Simulation summary

r²SCAN predicts that monoclinic Hf2BiNaO6 (space group C2/m, monoclinic) has a magnetic moment of 0.00 μB per formula unit.